Simulation summary

formula & symmetry & system & theory & single-atom hydrogen binding energy in the host [eV] & volume change on inserting one H atom [Å^3] & M_tot(host cell + one H atom) − M_tot(host cell) [μ_B] \\
\hline
Ti2TaCN2 & Pmmn, orthorhombic & H interstitial defect (H_i) & r²SCAN & -1.99 & 3.1 & 0.00 \\